Computed values

## La2AcSb3 (Immm)
r2SCAN+rVV10 results
volume: 36.2 Å³ per atom

## Cr2VBO6 (P21/c)
r2SCAN results
bulk modulus: 211 GPa

## Sc3Ni3Al (011) (Cmcm), NSP calculation
r2SCAN results
surface energy: 1.61 J/m²

## Cu2MgSn3S8 (R-3m), holes
r2SCAN + spin-orbit coupling results
remark: The undoped crystal's own electrons and holes change the coefficient by 10 μV/K or more up to 10¹⁸ per cm³ at 600 K and up to 10¹⁹ at 900 K, and the second set's often at heavier doping and lower temperature too. Those values, of which some even have their sign reversed, hang on the gap, and on giving electrons and holes the same relaxation time. r2SCAN usually makes a gap too narrow. HSE06 gives these bands a gap of 1.40 eV
Seebeck coefficient at 900 K (doping 1e+18 per cm³): -204 μV/K
Seebeck coefficient at 900 K (doping 1e+19 per cm³): 362 μV/K
Seebeck coefficient at 900 K (doping 1e+20 per cm³): 406 μV/K
Seebeck coefficient at 900 K (doping 1e+21 per cm³): 211 μV/K

## YMg2Sn3 (Cmmm), 119Sn nuclear gamma resonance (NGR) spectrum
r2SCAN results
mean isomer shift against CaSnO3 or SnO2: 2.28 mm/s

## Rh2TaIn (P4/mmm)
r2SCAN results
elastic constant (C11): 282 GPa
elastic constant (C12): 152 GPa
elastic constant (C13): 150 GPa
elastic constant (C33): 295 GPa
elastic constant (C44): 98.7 GPa
elastic constant (C66): 61.2 GPa

## BeBPS (R3m)
HSE06 results
volume: 12.9 Å³ per atom

## Mg2NiAg3 (R-3m)
HSE06 results
lowest optical phonon at the zone centre (negative if imaginary): -45.11 cm⁻¹

## Ca6AuAg (100) (I4/mmm), 5.2 Å thick film
optB88-vdW results
remark: doubtful: it includes the strain energy of another functional's geometry
surface energy: 0.59 J/m²

## SrCd2Ga2 (I4/mmm)
r2SCAN results
mean Bader basin volume (Sr): 20.4 Å³
mean Bader basin volume (Cd): 24.3 Å³
mean Bader basin volume (Ga): 24.0 Å³

## Sc6BiAs2P3 (C2/m)
r2SCAN results
plasma frequency: 2.45 eV
rms Fermi velocity: 5.77 ×10⁵ m/s
resistivity times mean free path: 48.9 ×10⁻¹⁶ Ω m²
lowest plasma frequency: 2.31 eV
highest plasma frequency: 2.63 eV
resistivity times mean free path along best axis: 44.0 ×10⁻¹⁶ Ω m²

## AgH2F3 (C2/c)
r2SCAN results
volume: 10.2 Å³ per atom

## YAgP2 (P4/nmm)
r2SCAN results
permittivity at 633 nm (ε1): 5.7
permittivity at 633 nm (ε2): 9.6

## Ti4SiC2As (P-6m2)
PBEsol results
bulk modulus: 178 GPa

## Sr2RhSbO6 (10-1) (P21/c), outermost layer 2 O, subsurface O
r2SCAN results
filled surface states above valence top: 0.12 eV
empty surface states below conduction bottom: 0.33 eV
tensile surface stress averaged over directions: 0.8 N/m

## MnIr3 (Pmmm)
r2SCAN results
volume: 14.0 Å³ per atom

## Ag2TeI4 (100) (I4/m), 8.0 Å thick film
N12-SX results
surface ionization energy: 6.43 eV

## ordered Mn2Ge0.5Si0.5C (P-6m2)
r2SCAN + spin-orbit coupling results
magnetic anisotropy constant: -0.67 MJ/m³
magnetic anisotropy energy: -0.091 meV per magnetic atom

## Ba2CuSi (Amm2)
r2SCAN results
interband ε2 (3 eV): 10
interband ε2 (5 eV): 5.0

## Nb5Ga (Cmmm)
r2SCAN results
permittivity at 633 nm (ε1): -5.7
permittivity at 633 nm (ε2): 28

## Mg2InSn (P4/mmm)
r2SCAN results
field gradient Vzz (Mg): 0.04 ×10²¹ V/m²
field gradient's asymmetry (Mg): 0.50
quadrupole coupling size (Mg): 0.206 MHz
highest NQR line (Mg): 0.059 MHz
field gradient Vzz (In): -5.53 ×10²¹ V/m²
field gradient's asymmetry (In): 0.00

## Sr2AlAsO6 (Fm-3m), uniaxial strain ε = +1% along [111]
PBEsol results
remark: doubtful
mean electronic relative permittivity: 4.213
long-wavelength refractive index (mean over directions): 2.053
birefringence (extraordinary less ordinary index): 0.002

## FeAl3Si2 (Pbcn), at 600 K
r2SCAN results
median free path (heat carriers): 17 nm
median speed (heat carriers): 4.4 km/s
median lifetime (heat carriers): 3.2 ps

## AgCu3O4 (P42/m)
r2SCAN shifted to the HSE06 gap results
refractive index at long wavelengths: 3.19
electronic permittivity: 10.2
refractive index at 589 nm: 3.24
birefringence at long wavelengths: 0.195
birefringence at 589 nm: 0.345
onset of direct absorption at 1 per μm: 1.70 eV